r2SCAN meta-GGA predicts that Li4Ti3O8 (space group F222) has a mass density of 3.54 g/cc, an energy relative to the most stable decomposition products of 45 meV atom⁻¹ and a cohesive energy of 5.79 eV atom⁻¹.
DD-r²SCANH with spin-orbit coupling gives the beryllium tin fluoride BeSnF4 (space group P4/n) a calculated bandgap of 7.59 eV.
r²SCAN+rVV10 predicts that C2F2Nb4P (space group R3m) has a net magnetic moment μ of 0.00 μB per atom.
r2SCAN meta-GGA gives the cesium tantalum molybdenum oxide CsTaMoO6 (space group Ima2) a mass density of 5.90 g/cc, an energy relative to the most stable decomposition products of -32 meV atom⁻¹ and a cohesive energy of 6.09 eV atom⁻¹.
DFT (PBE) gives the holmium platinum germanide HoPt2Ge2 (space group P21/c) a V/N of 18.8 Å3/atom.
PET-OMAD-S (machine-learned potential) gives the vanadium tantalum niobium carbide VTaNb2C4 (space group I-4m2) a V/N of 10.5 Å3/atom.
DFT-LDA predicts that the mercury beryllium sulfide HgBe2S3 (space group P3m1) has a formation energy of -0.76 eV atom⁻¹.
r2SCAN meta-GGA predicts that CHfMoN (space group P3m1) ((0001) in-plane biaxial strain of -1.2%) has a density of electronic states g(E) within roughly 0.2 eV on either side of the Fermi level of 0.740 states/eV per atom, a Fermi velocity averaged over the Fermi surface of 3.067 10⁵ m/s, an E(ε) − E(0) of 4.641 meV atom⁻¹ and a mean in-plane normal stress in the tension-positive convention of -4.343 GPa.
r2SCAN meta-GGA predicts that the uranium manganese boride UMn3B2 (space group P6/mmm) has a V/N of 11.8 Å3/atom.
r²SCAN+rVV10 predicts that the lithium calcium bismuth selenide LiCa2BiSe4 (space group Pm) has a V/N of 25.3 Å3/atom.
r2SCAN meta-GGA predicts that F3INa4 (space group Pm-3m) (remark: doubtful: it includes the strain energy of another functional's geometry) has a formation energy of -2.25 eV atom⁻¹.
DFT (PBEsol) gives C2SiTi (space group P3m1) a formation energy of -0.11 eV atom⁻¹.